Simulation summary

Formula; Space group; Functional; Result
La₂ScPd₂; P4/mbm; r2SCAN meta-GGA; "magnitude of the Sc quadrupole coupling constant 5.58 MHz; position of the highest-frequency peak in the scandium NQR spectrum 1.20 MHz; electric field gradient Vzz at Pd 8.15 ×10²¹ V/m²; Pd quadrupolar asymmetry parameter ηQ 0.84; magnitude of the Pd quadrupole coupling constant 130 MHz; position of the highest-frequency peak in the palladium NQR spectrum 35.3 MHz"
HfNiAl2; Cmcm; r2SCAN meta-GGA; "magnitude of the Ni quadrupole coupling constant 15.0 MHz; position of the highest-frequency peak in the nickel NQR spectrum 7.70 MHz; electric field gradient Vzz at Al 1.46 ×10²¹ V/m²; Al quadrupolar asymmetry parameter ηQ 0.02; magnitude of the Al quadrupole coupling constant 5.18 MHz; position of the highest-frequency peak in the aluminum NQR spectrum 1.55 MHz"
Nb3V3Sb2; R32; r2SCAN meta-GGA; "magnitude of the V quadrupole coupling constant 2.55 MHz; position of the highest-frequency peak in the vanadium NQR spectrum 0.544 MHz; electric field gradient Vzz at Sb 0.22 ×10²¹ V/m²; Sb quadrupolar asymmetry parameter ηQ 0.00; magnitude of the Sb quadrupole coupling constant 2.85 MHz; position of the highest-frequency peak in the antimony NQR spectrum 0.854 MHz"
Ca2Ag4InSn3; P-4m2; r2SCAN meta-GGA; "magnitude of the In quadrupole coupling constant 103 MHz; position of the highest-frequency peak in the indium NQR spectrum 17.1 MHz"